DFT results

We ran r²SCAN with HSE06 band edges on Sb on top of GaSb(100) (remark: this method failed a lab check: a barrier's change between two contacts on one III–V crystal; this method failed a lab check: a barrier's change between two nitrides or other such compounds on Si or Ge) and found that its electron barrier height is 0.24 eV and its hole barrier height is 0.30 eV. When Sb on GaSb is measured, the Schottky barrier for electrons is 0.42 eV (300 K, n-type, highest reported value). We ran r²SCAN+rVV10 on monoclinic Rb2CdAsH in P21/m, #11 and found that its EFG tensor eigenvalue V_zz for Cd is 27.7 ×10²¹ V/m², its quadrupole asymmetry parameter for cadmium is 0.20, its EFG tensor eigenvalue V_zz for As is 8.32 ×10²¹ V/m², its quadrupole asymmetry parameter for arsenic is 0.95, its magnitude of the As quadrupole coupling constant is 62.5 MHz and its maximum arsenic nuclear quadrupole resonance (NQR) frequency is 35.7 MHz. When hexagonal Na2MgSn in P63/mmc, #194 is calculated with r²SCAN shifted to the HSE06 gap, the calculated absorption onset relative to the band gap is 0.42 eV, the direct absorption edge (α = 10 μm⁻¹) is 1.42 eV, the α_direct at λ = 589 nm is 51 per μm and the ideal PCE at 0.5 μm absorber thickness (direct transitions only) is 3.1 %. We ran HSE06 on the (10-10) surface of Dy3CoAlS7 in P63 (ending in half a plane of Co over S, S, S, Dy, Dy, S, AlS, Dy, S, S, S, S, Dy, AlS, S, Dy, Dy, S, S, S and 2 Co, from the bulk band edges) (remark: 4f levels left out) and found that its surface electron affinity χ is 4.57 eV. We ran r²SCAN on tetragonal molybdenum phosphide(101) in I41md, #109 (terminated by half a plane of P over Mo) and found that its E_vac − E_F is 4.79 eV. We ran r²SCAN+rVV10 on amorphous Si88Mg12 oxynitride with 59% N (remark: a learned potential made the glass; this method failed its lab check; its conductivities tend to be low) and found that its thermal conductivity at 600 K from Allen-Feldman theory is 1.53 W/(m K). We ran r²SCAN on Y2SiSe in C2/c and found that its Y 4d partial density of states at the Fermi level per eV per Y atom is 0.14, its Si 3p partial density of states at the Fermi level per eV per Si atom is 0.21 and its Se 4p partial density of states at the Fermi level per eV per Se atom is 0.044. We ran HSE06 on holes trapped by the film itself in non-crystalline Si4N2O5 (remark: this method missed its lab check in oxides; a learned potential made the glass; HSE06 spreads holes too much in silica) and found that its standard deviation of the vertical +2 → +1 trap level above the valence band edge, taken over sites is 0.96 eV and its standard deviation of the vertical +1 → 0 trap level above the valence band edge, taken over sites is 0.27 eV. We ran r²SCAN with spin–orbit coupling on conduction electrons in orthorhombic InNbB2O6 in Pmn21, #31 and found that its Seebeck coefficient (1e+18 cm⁻³ doping, 900 K) is -688 uV/K, its Seebeck coefficient (1e+19 cm⁻³ doping, 900 K) is -490 uV/K, its Seebeck coefficient (1e+20 cm⁻³ doping, 900 K) is -301 uV/K and its Seebeck coefficient (1e+21 cm⁻³ doping, 900 K) is -150 uV/K. When As on Ge's site in cristobalite-like GeSe2 in I-42d is calculated with DD-RSH-CAM, the ZPL energy for hole capture by the 0 charge state is 1.55 eV, the relaxation energy for hole capture in charge state 0 is 0.69 eV, the ⟨ħω⟩ (h⁺ capture, initial q = 0) is 19 meV, the lower-bound estimate of the Huang–Rhys parameter S for hole trapping in charge state 0 is 36.6, the classical barrier height E_b for nonradiative h⁺ capture at q = 0 is 0.27 eV and the vertical emission energy for radiative hole capture by the 0 state is 0.86 eV. When orthorhombic CaCu2Si in Cmcm, #63 is calculated with r²SCAN, the magnitude of the Cu quadrupole coupling constant is 16.0 MHz, the maximum copper nuclear quadrupole resonance (NQR) frequency is 8.36 MHz, the EFG tensor eigenvalue V_zz for Si is 1.33 ×10²¹ V/m² and the quadrupole asymmetry parameter for silicon is 0.06. When rhombohedral Sc4Pt3Ga in R-3m, #166 is calculated with r²SCAN, the second-order elastic constant C11 is 199 GPa, the second-order elastic constant C12 is 106 GPa, the second-order elastic constant C13 is 91.4 GPa, the second-order elastic constant C33 is 198 GPa, the second-order elastic constant C44 is 31.9 GPa and the second-order elastic constant C14 is -7.6 GPa. We ran r²SCAN on the 119Sn nuclear gamma resonance (NGR) spectrum of tetragonal Be2SnSiAs4 in I-4, #82 and found that its Sn isomer shift relative to CaSnO3 or SnO2 is 1.78 mm/s, its quadrupole splitting (QS) at the Sn site is 0.04 mm/s, its EFG tensor eigenvalue V_zz for Sn is -0.54 ×10²¹ V/m² and its quadrupole asymmetry parameter for tin is 0.00. When KLi6PtO6 in R-3m is calculated with HSE06, the maximum absolute site-projected moment within Pt spheres is 0.37 Bohr magnetons. When C15H13CdN3O5S in P-1 is calculated with r²SCAN+rVV10, the average Bader volume per N atom is 13.3 Å^3, the average Bader volume per H atom is 5.3 Å^3, the average Bader volume per Cd atom is 15.1 Å^3, the average Bader volume per C atom is 10.2 Å^3, the average Bader volume per O atom is 17.1 Å^3 and the average Bader volume per S atom is 3.7 Å^3. We ran MACE-MPA-0 (machine-learned potential) on tetragonal BeHgGe2P4 in I-4, #82 and found that its lowest zone-center optical phonon frequency (negative if imaginary) is 67.07 cm⁻¹. We ran HSE06 on MgZnSnO4 in Imma and found that its volume per atom is 11.5 Å³ per atom. When monoclinic Y2CuS4 in P21/m, #11 is calculated with r²SCAN, the imaginary dielectric function ε_2 (interband only) at 0.5 eV is 0.00, the imaginary dielectric function ε_2 (interband only) at 0.75 eV is 0.00, the imaginary dielectric function ε_2 (interband only) at 1 eV is 0.11, the imaginary dielectric function ε_2 (interband only) at 1.25 eV is 0.41, the imaginary dielectric function ε_2 (interband only) at 1.5 eV is 0.95 and the imaginary dielectric function ε_2 (interband only) at 2 eV is 1.6. When amorphous As2Se3 is calculated with r²SCAN+rVV10 (remark: a learned potential made the glass), the average Z*(As) is 1.72 e and the average Z*(Se) is -1.15 e. When interstitial H in K2SrP4O12 in I-4 (in the growth that favours it most) is calculated with r²SCAN with HSE06 band edges, the defect formation enthalpy with the Fermi energy at midgap is 1.41 eV. When tetragonal Ba4SrSn5O15 in P4/mmm, #123 is calculated with HSE06 with spin-orbit coupling where it matters, at 300 K, the m*_DOS,h (HSE06) is 2.99 m0. When hexagonal zirconium disulfide in P63mc, #186 is calculated with SCAN+rVV10, the volume per atom is 23.2 Å³ per atom. We ran BLYP on hexagonal YAu2Zn3 in P6/mmm, #191 and found that its formation energy from the elements is -0.55 eV/atom. We ran r²SCAN on Al2SnO(BO3)2 in R32 and found that its main Raman peak position is 214 cm⁻¹, its area percentage of the strongest Raman peak is 19, its Raman efficiency of the strongest peak is 8.5 ×10⁻⁹ per cm per sr, its combined scattering efficiency of all Raman-active modes is 46 ×10⁻⁹ per cm per sr and its average high-frequency dielectric constant ε_∞ is 2.89. When tetragonal Sr3GeO5 in P4/ncc, #130 is calculated with r²SCAN, the electronic part of the relative permittivity (ε_el) is 3.31, the ionic permittivity is 9.68, the refractive index (RI) is 1.82, the birefringence Δn is 0.021, the below-gap reflectance is 0.084 and the electronic contribution to the polarizability is 14.4 Å³ per formula unit. We ran a dielectric-dependent hybrid with spin–orbit coupling on the Ba0.5Pb0.5TiO3/AgNbO3 heterojunction on a (001) AgNbO3 substrate (remark: this method failed a lab check: barrier for electrons) and found that its band offset CBM(AgNbO3) − CBM(Ba0.5Pb0.5TiO3) is -0.403 eV. We ran r²SCAN on a neutral Ti vacancy in ZrTiNb2N4 in P3m1 (32-atom cell) and found that its mean radial shift ⟨Δr⟩ of the defect's first neighbours (negative if inward) is 0.097 Å and its greatest distance moved by any host atom is 0.105 Å. We ran GW (G0W0@PBE) on TaNbO5 in Pm and found that its calculated band gap E_g is 2.97 eV. We ran LDA on tetragonal Mn2NiGe in P4/mmm, #123 and found that its local orbital moment on the most magnetic species is 0.024 Bohr magnetons. When BaPb3Te4 in Cmmm is calculated with r²SCAN, the theoretical density is 7.080 g/cm³, the mean nearest-neighbor separation is 3.295 Å, the a is 9.453 Å, the unit-cell parameter b is 13.35 Å, the unit-cell edge length c is 4.718 Å and the average distance from the Te site to its 6 nearest neighbors is 3.340 Å. We ran SevenNet-0 (machine-learned potential) on Ta2Mo2GeSi in P4mm and found that its volume per atom is 16.1 Å³ per atom. We ran r²SCAN+rVV10 on monoclinic HgBeTe2 in Cm, #8 and found that its mean atoms-in-molecules (AIM) charge on Hg is 0.16 e, its mean atoms-in-molecules (AIM) charge on Be is 1.55 e and its mean atoms-in-molecules (AIM) charge on Te is -0.85 e.